With SCAN, we obtain for tetragonal CoPdAs (P4/nmm) (in the CoCuAs lattice) a DOS within ~0.2 eV of EF of 0.299 states/eV per atom.
Calculations on orthorhombic TiTa3B4 (Pmm2) (+1.2% axial strain in the [001] direction) with r2SCAN yield a DOS within ~0.2 eV of EF of 0.235 states/eV per atom, an elastic strain energy of 2.322 meV per atom and an axial stress under uniaxial loading (tensile positive) of 5.525 GPa.
Calculations on ZrTiZnGa (I-4m2) with r2SCAN yield a DOS within ~0.2 eV of EF of 0.756 states/eV per atom and a Fermi-surface average of vF of 3.273 10⁵ m/s.
With r2SCAN, we obtain for tetragonal CrPt3 (I4/mmm) (in the CrAu3 lattice) a DOS within ~0.2 eV of EF of 1.522 states/eV per atom, a spin polarization ratio near the Fermi energy of 50.72 % and a largest local spin magnetic moment μ_spin of 3.578 Bohr magnetons. Experiment gives unstrained CrPt3 (Pm-3m) an ordered moment of 2.22 μB (for Cr, 300 K, ordered alloy).
Calculations on D022 Pd3In (-1.5% axial strain in the [100] direction) with TASK yield a DOS within ~0.2 eV of EF of 0.355 states/eV per atom and a Fermi-surface average of vF of 7.411 10⁵ m/s.
Calculations on Ga2AlN2Sb (Cm) with r2SCAN yield a DOS within ~0.2 eV of EF of 0.197 states/eV per atom.
With LDA, we obtain for tetragonal SrAuCuSi2 (I-4m2) a DOS within ~0.2 eV of EF of 0.315 states/eV per atom.
With PBEsol+SOC, we obtain for Nb2Fe3Ni (R-3m) (spins parallel) a DOS within ~0.2 eV of EF of 0.996 states/eV per atom, a largest local spin magnetic moment μ_spin of 1.142 Bohr magnetons and a maximum on-site orbital magnetic moment (absolute value) of 0.035 Bohr magnetons.
Calculations on trigonal NbMoAlC (P-3m1) with PBEsol yield a DOS within ~0.2 eV of EF of 0.383 states/eV per atom, a shear modulus (VRH average) of 125.8 GPa, an E_VRH of 311.4 GPa, a c11 of 347.2 GPa, a c12 of 103.6 GPa and a c13 of 138.2 GPa.
With r2SCAN+rVV10, we obtain for tetragonal GeSnO2Cl2 (P4mm) a DOS within ~0.2 eV of EF of 0.408 states/eV per atom.
With optB86b-vdW, we obtain for tetragonal Hf2Ru (P4/mmm) a DOS within ~0.2 eV of EF of 0.702 states/eV per atom.
Calculations on LaCu2Ga2 (P4/nmm) with MS-B86bl yield a DOS within ~0.2 eV of EF of 0.624 states/eV per atom.
Calculations on tetragonal TaRh2Al3 (P4mm) (in the TaAg2Al3 lattice) with r2SCAN (remark: doubtful: a control may not isolate what it is meant to, or may not be quite as described) yield a DOS within ~0.2 eV of EF of 0.430 states/eV per atom, a Drude plasma energy ħω_p averaged over directions of 3.996 eV, an intraband plasma frequency ωp (E ∥ ab) of 3.912 eV, an ωp ∥ c of 4.159 eV, a directionally averaged resistivity–mean free path product of 16.52 10⁻¹⁶ Ω m² and a ρ0λ within the basal plane of 16.07 10⁻¹⁶ Ω m².
Calculations on rutile ruthenium oxide (-0.5% (110) biaxial strain) with PBEsol yield a DOS within ~0.2 eV of EF of 0.588 states/eV per atom, an elastic strain energy of 1.252 meV per atom and an average in-plane stress (σxx + σyy)/2 (tensile > 0) of -3.617 GPa.
Calculations on Ge2SnSe2Te2 (C2/m) with LDA yield a DOS within ~0.2 eV of EF of 0.412 states/eV per atom.
Calculations on tetragonal Ta3Cu2 (I4/mmm) with r2SCAN+SOC yield a DOS within ~0.2 eV of EF of 0.546 states/eV per atom.
Calculations on orthorhombic TiVGe (Pmmn) with BEEF-vdW yield a DOS within ~0.2 eV of EF of 0.557 states/eV per atom.
Calculations on Mn4Pd3Ni (P4/mmm) with LDA yield a DOS within ~0.2 eV of EF of 0.506 states/eV per atom, a spin polarization ratio near the Fermi energy of -41.19 % and a largest local spin magnetic moment μ_spin of 3.877 Bohr magnetons.
With PBEsol, we obtain for rhombohedral Au2GaSb (R3m) a DOS within ~0.2 eV of EF of 0.358 states/eV per atom, a Fermi-surface average of vF of 10.20 10⁵ m/s, a Drude plasma energy ħω_p averaged over directions of 7.197 eV, an intraband plasma frequency ωp (E ∥ ab) of 7.331 eV, an ωp ∥ c of 6.922 eV and a directionally averaged resistivity–mean free path product of 10.43 10⁻¹⁶ Ω m².
With r2SCAN, we obtain for tetragonal copper(II) oxide (P42/mmc) (in the PdO lattice) a DOS within ~0.2 eV of EF of 0.581 states/eV per atom and a Fermi-surface average of vF of 2.835 10⁵ m/s.
Calculations on cubic CaFe3O4 (Pm-3m) (moments aligned ↑↑↓) with PBEsol+SOC yield a DOS within ~0.2 eV of EF of 1.275 states/eV per atom, a largest local spin magnetic moment μ_spin of 3.545 Bohr magnetons, a maximum on-site orbital magnetic moment (absolute value) of 0.158 Bohr magnetons and a ΔE vs. the FM-start solution of 165.6 meV per Fe atom.
With PBEsol, we obtain for cubic CrAu3 (Pm-3m) a DOS within ~0.2 eV of EF of 0.484 states/eV per atom, a Fermi-surface average of vF of 4.842 10⁵ m/s, a spin polarization ratio near the Fermi energy of 3.59 %, a shear modulus (VRH average) of 25.80 GPa, an E_VRH of 73.40 GPa and a c11 of 176.3 GPa.
Calculations on tetragonal ScSnN2 (P4/mmm) with PBEsol yield a DOS within ~0.2 eV of EF of 0.299 states/eV per atom, a Fermi-surface average of vF of 7.352 10⁵ m/s, a shear modulus (VRH average) of 85.14 GPa, an E_VRH of 218.2 GPa, a c11 of 328.9 GPa and a c12 of 91.19 GPa.
With r2SCAN, we obtain for tetragonal WNb2Si2 (P4/mbm) a DOS within ~0.2 eV of EF of 0.522 states/eV per atom.
With HISS, we obtain for the (110) facet of tetragonal Nb2VAu (P4/mmm) (6.8 Å thin film) a DOS within ~0.2 eV of EF of 0.472 states/eV per atom.
With BLYP, we obtain for CoPd5 (R32) a DOS within ~0.2 eV of EF of 1.321 states/eV per atom, a spin polarization ratio near the Fermi energy of -68.26 % and a largest local spin magnetic moment μ_spin of 2.154 Bohr magnetons.
Calculations on the (110) facet of monoclinic WIr3Co2 (C2/m) (10.1 Å thin film) with PBEsol yield a DOS within ~0.2 eV of EF of 1.290 states/eV per atom, a spin polarization ratio near the Fermi energy of -27.73 % and a largest local spin magnetic moment μ_spin of 1.756 Bohr magnetons.
Calculations on orthorhombic Pd4InSn2Sb (Pmm2) with AM05 yield a DOS within ~0.2 eV of EF of 0.403 states/eV per atom.
With r2SCAN, we obtain for orthorhombic CuAgNi2Al2 (Amm2) a DOS within ~0.2 eV of EF of 0.438 states/eV per atom.
With MS-B86bl, we obtain for rhombohedral GeBi2Se2Te2 (R-3m) (at 2 GPa) a DOS within ~0.2 eV of EF of 0.420 states/eV per atom.
Calculations on the (110) facet of tetragonal WCo2Al (P4/mmm) (7.6 Å thin film) with WC yield a DOS within ~0.2 eV of EF of 0.946 states/eV per atom.
Calculations on HfMnIrRh (F-43m) with HSE06 yield a DOS within ~0.2 eV of EF of 0.189 states/eV per atom, a spin polarization ratio near the Fermi energy of 83.48 %, a shear modulus (VRH average) of 82.26 GPa, an E_VRH of 217.0 GPa, a c11 of 264.8 GPa and a c12 of 167.8 GPa.